First-principles data

DFT (PBEsol) gives CsKTa2O6 in Fm-3m, #225 (remark: doubtful: the cell and its end members may not have kept one structure) a ΔH_mix relative to KTaO3 (Pm-3m) and CsTaO3 (Pm-3m) of 12.55 meV/atom.